Calculated properties

| Compound | Space group | Case | Functional | Remark | Result |
|---|---|---|---|---|---|
| PdPt2Ni4 | C2/m | - | DFT-PBEsol | - | ρ$_{calc}$ 13.91 g/cc; average nearest-neighbour interatomic distance 2.478 Å; a 8.651 Å; unit-cell edge length b 2.660 Å; c 7.600 Å; cell angle beta (conventional cell) 93.70 degrees |
| ZrTe$_4$ | #124 | - | optB86b-vdW | - | ρ$_{calc}$ 6.48 g/cc; energy relative to the most stable decomposition products 8 meV per atom; electronic density of states at the Fermi level N(E$_F$) 0.28 per eV per atom |
| melt-quenched amorphous (SnO$_2$)$_{0.558}$(ZnO)$_{0.232}$(SiO$_2$)$_{0.158}$(In$_2$O$_3$)$_{0.053}$ | - | - | r2SCAN+rVV10 | a learned potential made the glass | density d 5.84 g/cc |
| In2WO6 | Pbcn | no spin | DFT-r2SCAN | - | ρ$_{calc}$ 7.75 g/cc; E$_{coh}$ 5.37 eV/atom |
| Ta$_6$ReAu | #200 | - | DFT-r2SCAN | - | ρ$_{calc}$ 17.52 g/cc; energy relative to the most stable decomposition products 26 meV per atom; E$_{coh}$ 7.53 eV/atom; electronic density of states at the Fermi level N(E$_F$) 0.62 per eV per atom |
| BiCrO$_4$Cl | #12 | - | DFT-r2SCAN | elastically unstable | ρ$_{calc}$ 4.98 g/cc |
| Ba$_2$Bi$_3$ | #71 | - | DFT-r2SCAN | - | ρ$_{calc}$ 7.61 g/cc; energy relative to the most stable decomposition products -10 meV per atom; E$_{coh}$ 3.12 eV/atom; electronic density of states at the Fermi level N(E$_F$) 0.46 per eV per atom |
| a-Ni$_{60}$Co$_{24}$B$_{16}$ | - | - | DFT-r2SCAN | a learned potential made the glass | density d 8.53 g/cc |
| Ag$_2$NiAlO$_4$ | #10 | - | DFT-r2SCAN | - | ρ$_{calc}$ 6.80 g/cc; energy relative to the most stable decomposition products 3 meV per atom; E$_{coh}$ 4.66 eV/atom; electronic density of states at the Fermi level N(E$_F$) 0.17 per eV per atom |
| Mg$_{16}$Cr$_3$S$_{19}$ | #166 | - | DFT-r2SCAN | - | ρ$_{calc}$ 2.92 g/cc; energy relative to the most stable decomposition products 16 meV per atom; E$_{coh}$ 4.00 eV/atom |
| Ca$_3$N$_4$ | #12 | - | DFT-r2SCAN | - | ρ$_{calc}$ 2.73 g/cc; energy relative to the most stable decomposition products 45 meV per atom; E$_{coh}$ 4.35 eV/atom |
| melt-quenched amorphous Sb$_{11}$Se$_{89}$ | - | - | r2SCAN+rVV10 | - | density d 4.50 g/cc |
| InAlTe$_2$ | #15 | - | r2SCAN+rVV10 | - | ρ$_{calc}$ 4.98 g/cc; energy relative to the most stable decomposition products 50 meV per atom; E$_{coh}$ 3.25 eV/atom |
| SrMnNiGe2 | C2 | - | DFT-r2SCAN | - | ρ$_{calc}$ 6.011 g/cc; average nearest-neighbour interatomic distance 2.577 Å; a 6.010 Å; unit-cell edge length b 17.83 Å; c 6.134 Å; cell angle beta (conventional cell) 119.1 degrees |
| glassy InGaZnO4 | - | - | r2SCAN+rVV10 | a learned potential made the glass | density ρ 6.09 g/cc |
| amorphous As38Sb9Se45.6S7.4 | - | - | a learned potential | - | volumetric mass density 4.307 g/cc; atomic density (N) 33.339 atoms/nm³; ⟨r⟩ 2.497 |